Simulation summary

According to r2SCAN+SOC, a Sb-on-Si substitution (Sb_Si) in Hf3Si2 (P4/mbm) (1 out of 12) (remark: doubtful: it includes the strain energy of another functional's geometry) has a substitution energy of 1.1 eV.
At the r2SCAN+D3(BJ) level, a Si-on-P substitution (Si_P) in Cd3PI3 (Pm) (1 out of 4) (remark: doubtful: it includes the strain energy of another functional's geometry) shows a substitution energy of 2.3 eV.
According to LDA, Fe substituting for Ga (next to 4 N) in Ga2AlN2P (P3m1) (1 in 8) (remark: doubtful: it includes the strain energy of another functional's geometry) has a substitution energy of 1.5 eV.
According to HSE, a N-on-O substitution (N_O) (next to 1 Mo) in vanadyl molybdate (Cm) (1 out of 20) (remark: doubtful: it includes the strain energy of another functional's geometry) has a substitution energy of 3.1 eV.
At the r2SCAN+SOC level, a Ta-on-Nb substitution (Ta_Nb) in Ti2NbZn (P4/mmm) (1 out of 8) (remark: doubtful: it includes the strain energy of another functional's geometry) shows a substitution energy of 0.2 eV.
At the LDA level, Sb substituting for Pt in Pt2B (P63/mmc) (1 in 16) (remark: doubtful: it includes the strain energy of another functional's geometry) shows a substitution energy of 1.2 eV.
According to SevenNet-0 (machine-learned potential), Cr at a substitutional site (Cr_Ta) in alpha-tantalum (1 out of 32) has a substitution energy of 0.3 eV.
According to r2SCAN+D3(BJ), an O-on-N substitution (O_N) (site 7 of 8) in ordered In0.125Ga0.875N (Pm) (1 out of 16) has a substitution energy of -0.7 eV.
At the OFR2 level, a Ga-on-In substitution (Ga_In) (7-fold site) in Pt3In4 (R-3m) (1 out of 16) (remark: doubtful: it includes the strain energy of another functional's geometry) shows a substitution energy of -0.1 eV.
At the LDA level, an I-on-S substitution (I_S) (site 3 of 3) in hexagonal gallium(III) sulfide (1 out of 18) (remark: doubtful: it includes the strain energy of another functional's geometry) shows a substitution energy of 1.5 eV.
According to rev-vdW-DF2, an As-on-P substitution (As_P) in ordered GaP0.5Sb0.5 (I-42d) (1 out of 10) (remark: doubtful: it includes the strain energy of another functional's geometry) has a substitution energy of 0.1 eV.
According to HSE06+D3(BJ), a Cl-on-S substitution (Cl_S) (site 1 of 2) in SnPt3S4Se4 (P-3m1) (1 out of 16) (remark: doubtful: it includes the strain energy of another functional's geometry) has a substitution energy of 1.1 eV.